Simulation summary

Crystal & Space group & Case & Functional & Remark & Result & lab value \\
\hline
SrCa$_7$Mn$_6$Ti$_2$O$_{20}$ & #1 & - & r2SCAN+U & - & energy above hull (E$_{hull}$) 99 meV per atom; electronic density of states at the Fermi level N(E$_F$) 0.04 per eV per atom; bare Sommerfeld coefficient 3.6 mJ/(mol K²); D$_{calc}$ 3.96 g/cm3 & - \\
Co$_2$PtNiAl$_2$ & #99 & - & PBEsol+DMFT & - & linear specific heat coefficient γ 24.750 mJ/(mol K²) & - \\
Ni2In3 with Pb on 2 of 12 In sites & - & - & DFT (r2SCAN) & it fails the test of stability & volume change on formation from the elements -11.7 %; heat of formation -0.141 eV/atom; reaction energy for formation from competing phases 0.060 eV/atom & - \\
EuLu$_2$Po$_4$ & #10 & - & r2SCAN+rVV10 & - & energy above hull (E$_{hull}$) 18 meV per atom; E$_{coh}$ per atom 4.37 eV atom⁻¹; electronic density of states at the Fermi level N(E$_F$) 0.05 per eV per atom; bare Sommerfeld coefficient 0.91 mJ/(mol K²); D$_{calc}$ 8.72 g/cm3; formation energy per atom including spin-orbit coupling -1.202 eV atom⁻¹ & - \\
TiAlCu$_3$ & #166 & ordered R-3m structure with 37% unlike-atom pairs & PBEsol+DMFT & - & linear specific heat coefficient γ 7.620 mJ/(mol K²) & - \\
Ca2Pt2Ga & C2/c & - & DFT (r2SCAN) & - & 50 K vibrational entropy 24.5 J/(mol K); 100 K vibrational entropy 72.5 J/(mol K); 200 K vibrational entropy 144.5 J/(mol K); 298 K vibrational entropy 191.5 J/(mol K); 600 K vibrational entropy 276.5 J/(mol K); 1000 K vibrational entropy 340.0 J/(mol K) & - \\
TaVMo$_2$Mn$_2$Ge$_2$ & #115 & (1+1) SL & PBEsol+DMFT & - & linear specific heat coefficient γ 41.024 mJ/(mol K²) & - \\
Bi$_3$InTe$_6$ & #160 & - & r2SCAN+rVV10 & - & C$_V$,m at 50 K 155 J/(mol K); C$_V$,m at 100 K 217 J/(mol K); C$_V$,m at 200 K 241 J/(mol K); C$_V$,m at 298 K 245 J/(mol K); C$_V$,m at 600 K 248 J/(mol K); C$_V$,m at 1000 K 249 J/(mol K) & - \\
Hf2MnRh & P4/mmm & (110) surface, 8.9 Å film & PBEsol+DMFT & - & linear specific heat coefficient γ 45.68 mJ/(mol K²) & - \\
Pd$_8$Si$_2$P & #12 & - & DFT (r2SCAN) & - & energy above hull (E$_{hull}$) 16 meV per atom; E$_{coh}$ per atom 4.71 eV atom⁻¹; electronic density of states at the Fermi level N(E$_F$) 0.30 per eV per atom; bare Sommerfeld coefficient 7.7 mJ/(mol K²); D$_{calc}$ 9.87 g/cm3 & - \\
Zr$_2$RuZn & #123 & (110) surface, 4.6 Å thick & PBEsol+DMFT & - & linear specific heat coefficient γ 10.872 mJ/(mol K²) & - \\
CoPt2 & Cmcm & - & PBEsol+DMFT & - & linear specific heat coefficient γ 43.65 mJ/(mol K²) & - \\
δ-Ni$_2$Al$_3$ & - & - & DFT (r2SCAN) & - & C$_V$,m at 50 K 11.0 J/(mol K); C$_V$,m at 100 K 49.0 J/(mol K); C$_V$,m at 200 K 93.5 J/(mol K); C$_V$,m at 298 K 109.0 J/(mol K); C$_V$,m at 600 K 120.5 J/(mol K); C$_V$,m at 1000 K 123.0 J/(mol K) & - \\
La$_6$Bi$_2$Sb$_3$Te & #12 & - & r2SCAN+rVV10 & - & energy above hull (E$_{hull}$) 2 meV per atom; E$_{coh}$ per atom 4.98 eV atom⁻¹; electronic density of states at the Fermi level N(E$_F$) 0.23 per eV per atom; bare Sommerfeld coefficient 6.5 mJ/(mol K²); D$_{calc}$ 6.87 g/cm3; formation energy per atom including spin-orbit coupling -1.527 eV atom⁻¹ & - \\
FeCo3P4 & Pm & - & DFT (r2SCAN) & - & energy above hull (E$_{hull}$) 0.0 meV per atom; E$_{coh}$ per atom 4.54 eV atom⁻¹; electronic density of states at the Fermi level N(E$_F$) 0.34 per eV per atom; bare Sommerfeld coefficient 6.40 mJ/(mol K²); D$_{calc}$ 6.61 g/cm3 & - \\
Ti$_2$TaAl$_3$ & #65 & ε_[100] = -2.4%, uniaxial & PBEsol+DMFT & - & linear specific heat coefficient γ 10.536 mJ/(mol K²) & - \\
Ca$_2$Pt$_4$CuAs$_3$ & #115 & - & DFT (r2SCAN) & - & energy above hull (E$_{hull}$) 93 meV per atom; E$_{coh}$ per atom 4.69 eV atom⁻¹; electronic density of states at the Fermi level N(E$_F$) 0.43 per eV per atom; bare Sommerfeld coefficient 10.1 mJ/(mol K²); D$_{calc}$ 10.25 g/cm3; formation energy per atom including spin-orbit coupling -0.730 eV atom⁻¹ & - \\
Ta$_5$NbC$_3$Se$_6$ & #8 & - & PBEsol+DMFT & - & linear specific heat coefficient γ 7.18 mJ/(mol K²) & - \\
TaTiNbAu & #99 & - & PBEsol+DMFT & - & linear specific heat coefficient γ 9.680 mJ/(mol K²) & - \\
Hf$_2$NbAl & #123 & cell parameters taken from Hf$_2$ZrAl & PBEsol+DMFT & - & linear specific heat coefficient γ 10.684 mJ/(mol K²) & - \\
KPbCo2Cl8 & R-3 & - & r2SCAN+U+rVV10 & - & energy above hull (E$_{hull}$) 106 meV per atom; electronic density of states at the Fermi level N(E$_F$) 0.43 per eV per atom; bare Sommerfeld coefficient 12.2 mJ/(mol K²); D$_{calc}$ 3.39 g/cm3; formation energy per atom including spin-orbit coupling -1.144 eV atom⁻¹ & - \\
NiAs-type FeSb & #194 & - & DFT (r2SCAN) & - & energy above hull (E$_{hull}$) 90 meV per atom; E$_{coh}$ per atom 3.52 eV atom⁻¹; electronic density of states at the Fermi level N(E$_F$) 0.51 per eV per atom; bare Sommerfeld coefficient 2.42 mJ/(mol K²); D$_{calc}$ 7.99 g/cm3; formation energy per atom including spin-orbit coupling 0.092 eV atom⁻¹ & density = 8.05 g/cm³ (hexagonal, X-ray diffraction), formation enthalpy = -10 kJ/mol \\
Pd5In3 & - & - & DFT (r2SCAN) & - & volume change on formation from the elements -12.8 %; heat of formation -454.4 kJ/mol; reaction energy for formation from competing phases -10.4 kJ/mol; Young's modulus (Y) 100 GPa; bulk modulus B 143 GPa; modulus of elasticity in shear 36 GPa & - \\
La$_2$SbO$_2$ & #139 & - & DFT (r2SCAN) & - & energy above hull (E$_{hull}$) 17 meV per atom; E$_{coh}$ per atom 6.17 eV atom⁻¹; electronic density of states at the Fermi level N(E$_F$) 0.17 per eV per atom; bare Sommerfeld coefficient 2.00 mJ/(mol K²); D$_{calc}$ 6.21 g/cm3; formation energy per atom including spin-orbit coupling -2.959 eV atom⁻¹ & - \\